Simulation summary

Crystal & Symmetry & Method & Result \\
\hline
ScInCd2Al2O8 & Pm & r²SCAN & volume of the conventional unit cell 168.3 Å³; number of formula units Z 1 \\
Au$_3$TaTe$_4$ & #10 & r²SCAN+rVV10 & unit cell volume 439.5 Å³; number of formula units Z 2 \\
FeCoCu & #156 & MACE-MPA-0 (machine-learned potential) & unit cell volume (Z = 1) 35.11 Å³ \\
LiBaP & P-6m2 & r²SCAN & unit-cell volume 76.28 Å³; number of formula units Z 1; volume per atom 25.43 Å³ \\
Mn5AlSi4 & P4/mmm & r²SCAN & unit cell volume 116.4 Å³; number of formula units Z 1 \\
SiGe & #119 & LDA & unit-cell volume (4 atoms) 65.28 Å³ \\
Hg$_2$Mg$_5$S$_4$Se$_3$ & #160 & GGA-PBEsol & unit cell volume (hexagonal axes) 1045 Å³; number of formula units Z 3 \\
Ti$_3$Fe$_3$AsP$_2$ & #189 & GGA-PBEsol & volume of the conventional unit cell 111.4 Å³; number of atoms in the cell 9 \\
NiSn$_4$ & #152 & r²SCAN+rVV10 & cell volume V (Z = 3) 338.0 Å³ \\
Rh$_2$CuZn$_3$ & #65 & SevenNet-l3i5 (machine-learned potential) & volume of the conventional unit cell 163.4 Å³; number of atoms in the cell 12; volume per atom 13.62 Å³ \\
C$_{19}$H$_{14}$ClCuN$_3$O & #2 & r²SCAN+rVV10 & unit-cell volume 812.0 Å³; number of atoms in the cell 78 \\
LiZrAlSi2 & P3m1 & r²SCAN & cell volume V (5 atoms) 90.60 Å³ \\
PTeSe3 & R3m & r²SCAN+rVV10 & unit cell volume (hexagonal axes, 15 atoms) 349.2 Å³ \\
Fe$_3$Pd$_4$Ni & #139 & MACE-MPA-0 (machine-learned potential) & cell volume 221.6 Å³; number of atoms in the cell 16 \\
V$_4$Cr$_2$Si$_3$C$_3$ & #15 & r²SCAN & cell volume V 526.6 Å³; number of atoms in the cell 48; volume per atom 10.97 Å³ \\
CoPd2Fe & P4/mmm & EAM (force field) & cell volume V (4 atoms) 53.04 Å³ \\
Zr$_8$Al$_4$CN$_3$ & #164 & PET-OMat-S (machine-learned potential) & unit cell volume (16 atoms) 268.5 Å³; volume per atom 16.78 Å³ \\
Ti6Co5Ir & Immm & r²SCAN & volume of the unit cell (24 atoms) 327.7 Å³; volume per atom 13.65 Å³ \\
rhombohedral perovskite potassium niobate & - & PET-OMat-S (machine-learned potential) & unit cell volume (hexagonal axes, Z = 3) 205.5 Å³ \\
Zr$_4$IrGa & #97 & HSE12s & unit cell volume 239.7 Å³; number of atoms in the cell 12 \\
Mo$_2$Ru & #139 & rMS-RPBEl & cell volume (6 atoms) 90.78 Å³; volume per atom 15.13 Å³ \\
LuWO$_4$ & #65 & TM & unit cell volume (12 atoms) 152.2 Å³ \\
CsPt$_2$Si$_2$ & #139 & r²SCAN & volume of the conventional unit cell (Z = 2) 249.8 Å³; volume per atom 24.98 Å³ \\
MgAg$_2$SnTe$_4$ & #82 & r²SCAN & unit cell volume 538.2 Å³; number of formula units Z 2 \\
Zn$_3$SeTe$_2$ & #21 & GGA-PBEsol & volume of the unit cell (24 atoms) 624.6 Å³ \\
rock-salt InN & Fm-3m & GGA-PBE & cell volume 104.4 Å³; number of atoms in the cell 8 \\
LaY$_3$C$_8$ & #71 & GGA-PBEsol & cell volume (24 atoms) 342.1 Å³ \\
MoCoB & Pnma & GGA-PBE & unit cell volume 122.6 Å³; number of atoms in the cell 12; volume per atom 10.22 Å³ \\
O2-lithium cobalt oxide & #186 & r²SCAN+U & volume of the conventional unit cell 64.32 Å³; number of atoms in the cell 8; volume per atom 8.040 Å³ \\
Rb$_2$MnF$_5$Br & #107 & r²SCAN & unit-cell volume (Z = 2) 349.8 Å³ \\
cristobalite-like boron phosphate & - & B3LYP & unit-cell volume 132.0 Å³; number of atoms in the cell 12; volume per atom 11.00 Å³ \\
β-diniobium carbide & #162 & AM05 & unit cell volume (Z = 3) 123.5 Å³ \\